DFT results

## fluorite-type PtAl$_{2}$
DFT-r2SCAN results
square root of the mean-square Fermi velocity: 1.08 ×10⁶ m/s
electron–phonon coupling-weighted log-average phonon energy ħω_log: 16 meV
ħω̄_2: 24 meV
EPC constant λ × second moment of the phonon energy ⟨ω²⟩: 250 meV²
λ-weighted median phonon energy: 14 meV
highest phonon energy ħω_max: 41 meV

## ThIrSi3 [I4mm]
PBEsol + SOC results
square root of the mean-square Fermi velocity: 0.49 ×10⁶ m/s
electron–phonon coupling-weighted log-average phonon energy ħω_log: 18 meV
ħω̄_2: 25 meV
EPC constant λ × second moment of the phonon energy ⟨ω²⟩: 280 meV²
λ-weighted median phonon energy: 18 meV
highest phonon energy ħω_max: 55 meV